{"formula": "Y12Cu5Sn", "sg": "Immm", "xc": "DFT (r2SCAN)", "average Bader charge of Y [e]": 1.08, "average Bader charge of Cu [e]": -2.09, "average Bader charge of Sn [e]": -2.48}
{"formula": "AuGa3Ge2Y3", "sg": "P-62m", "xc": "DFT (r2SCAN)", "average Bader charge of Y [e]": 1.61, "average Bader charge of Au [e]": -1.39, "average Bader charge of Ga [e]": -0.15, "average Bader charge of Ge [e]": -1.49}
{"formula": "Ir3MnZr2", "sg": "R-3m", "xc": "DFT (r2SCAN)", "average Bader charge of Zr [e]": 1.67, "average Bader charge of Mn [e]": 0.58, "average Bader charge of Ir [e]": -1.31}
{"formula": "C6GeMn22", "sg": "P-1", "xc": "DFT (r2SCAN)", "average Bader charge of Mn [e]": 0.43, "average Bader charge of Ge [e]": -0.69, "average Bader charge of C [e]": -1.48}
{"formula": "Fr2I6Mo", "sg": "Fm-3m", "xc": "r²SCAN+U+rVV10", "average Bader charge of Fr [e]": 0.83, "average Bader charge of Mo [e]": 1.24, "average Bader charge of I [e]": -0.48}
{"formula": "LiSeH·H2O", "sg": "C2/m", "xc": "r²SCAN+rVV10", "average Bader charge of Li [e]": 0.90, "average Bader charge of O [e]": -1.32, "average Bader charge of H [e]": 0.36, "average Bader charge of Se [e]": -0.67}
{"formula": "N3PSr2", "sg": "Cmce", "xc": "DFT (r2SCAN)", "average Bader charge of Sr [e]": 1.50, "average Bader charge of P [e]": 3.44, "average Bader charge of N [e]": -2.15}
{"formula": "In2PtY8", "sg": "C2/m", "xc": "DFT (r2SCAN)", "average Bader charge of Y [e]": 1.03, "average Bader charge of Pt [e]": -3.23, "average Bader charge of In [e]": -2.50}